{"formula": "BaLaCo4As4", "sg": "P4/mmm", "xc": "r2SCAN", "density [g/cm^3]": 7.24, "ΔE vs. competing phases [meV per atom]": 36, "crystal binding energy relative to isolated atoms [eV/atom]": 4.32, "density of states at the Fermi energy [per eV per atom]": 0.55}
{"formula": "molybdenum(III) chloride (MoCl3)", "sg": "Pmmn", "xc": "r²SCAN+rVV10", "density [g/cm^3]": 3.43, "ΔE vs. competing phases [meV per atom]": 13, "crystal binding energy relative to isolated atoms [eV/atom]": 3.74, "observed": "MoCl3 (monoclinic): density 3.74 g/cm³ (298 K)"}
{"formula": "AgPd3S4", "sg": "Pm-3n", "xc": "r2SCAN", "density [g/cm^3]": 6.42, "crystal binding energy relative to isolated atoms [eV/atom]": 3.63, "density of states at the Fermi energy [per eV per atom]": 0.57}
{"formula": "BaLu2Te4", "sg": "Cmcm", "xc": "r²SCAN+rVV10", "density [g/cm^3]": 6.97, "ΔE vs. competing phases [meV per atom]": 38, "crystal binding energy relative to isolated atoms [eV/atom]": 4.78}
{"formula": "MnNbO4", "sg": "Pc", "xc": "r²SCAN+U", "density [g/cm^3]": 5.15, "observed": "MnNbO4 (rutile, P42/mnm): density 5.02 g/cm³ (293 K, pycnometry)"}
{"formula": "SrO2", "sg": "P63/mmc", "xc": "r2SCAN", "density [g/cm^3]": 3.99, "ΔE vs. competing phases [meV per atom]": 76, "crystal binding energy relative to isolated atoms [eV/atom]": 4.50, "observed": "SrO2 (I4/mmm): density 4.78 g/cm³"}
{"formula": "NaScSe2", "sg": "P-3m1", "xc": "r2SCAN", "density [g/cm^3]": 4.04, "crystal binding energy relative to isolated atoms [eV/atom]": 4.36}
{"formula": "NdPt3BeB", "sg": "P-6m2", "xc": "r²SCAN+rVV10", "density [g/cm^3]": 14.06, "density of states at the Fermi energy [per eV per atom]": 0.336}
{"formula": "K2Ge2Si2O7", "sg": "P-3m1", "xc": "r²SCAN+rVV10", "density [g/cm^3]": 3.45, "ΔE vs. competing phases [meV per atom]": -31, "crystal binding energy relative to isolated atoms [eV/atom]": 5.46}
{"formula": "Y(OH)Se", "sg": "P3m1", "xc": "r²SCAN+rVV10", "density [g/cm^3]": 5.22, "crystal binding energy relative to isolated atoms [eV/atom]": 5.22}
{"formula": "Sr2Pd6Sb", "sg": "C2/m", "xc": "r2SCAN", "density [g/cm^3]": 8.57, "ΔE vs. competing phases [meV per atom]": 32, "crystal binding energy relative to isolated atoms [eV/atom]": 4.02, "density of states at the Fermi energy [per eV per atom]": 0.51}
{"formula": "sodium tetrahydridogallate (NaGaH4)", "sg": "Cmcm", "xc": "r2SCAN", "density [g/cm^3]": 2.06, "ΔE vs. competing phases [meV per atom]": -17, "crystal binding energy relative to isolated atoms [eV/atom]": 2.37}
{"formula": "BaPtGa", "sg": "P213", "xc": "r2SCAN", "density [g/cm^3]": 8.23, "ΔE vs. competing phases [meV per atom]": -93, "crystal binding energy relative to isolated atoms [eV/atom]": 4.44, "density of states at the Fermi energy [per eV per atom]": 0.62}
{"formula": "Sc2NS", "sg": "P63/mmc", "xc": "r2SCAN", "density [g/cm^3]": 3.93, "ΔE vs. competing phases [meV per atom]": 36, "crystal binding energy relative to isolated atoms [eV/atom]": 6.07, "density of states at the Fermi energy [per eV per atom]": 0.42}
{"formula": "Cs5MnO4", "sg": "P-1", "xc": "r2SCAN", "density [g/cm^3]": 4.89, "crystal binding energy relative to isolated atoms [eV/atom]": 3.26}
{"formula": "Sr2CoAlO5", "sg": "Cc", "xc": "r2SCAN", "density [g/cm^3]": 4.82, "crystal binding energy relative to isolated atoms [eV/atom]": 5.58}